| Compound | Symmetry | Method | Result |
|---|---|---|---|
| Ti2YS | R3m | SevenNet-l3i5 (machine-learned potential) | cell volume V (hexagonal axes, 12 atoms) 250.7 Å³; volume per atom 20.89 Å³ |
| MgAl2Se4 | No. 166 | PET-MAD-S 1.6+D3(BJ) (machine-learned potential) | volume of the unit cell (hexagonal axes) 496.5 Å³; number of atoms in the cell 21 |
| MgLa2CrO6 | No. 148 | mBEEF | volume of the unit cell (hexagonal axes) 353.8 Å³; number of atoms in the cell 30 |
| AgIr7 | No. 123 | GGA-PBEsol | volume of the unit cell (8 atoms) 114.9 Å³ |
| Pb3SnHgS5 | No. 160 | r²SCAN | unit-cell volume (hexagonal axes) 750.4 Å³; number of formula units Z 3 |
| Co7RhNi2 | No. 156 | GGA-PBEsol | unit-cell volume (Z = 1) 108.1 Å³; volume per atom 10.81 Å³ |
| GaAlBP3 | No. 156 | r²SCAN | volume of the conventional unit cell 104.7 Å³; number of atoms in the cell 6 |
| La2IrTe | R-3m | r²SCAN+rVV10 | unit cell volume (hexagonal axes, Z = 3) 358.8 Å³ |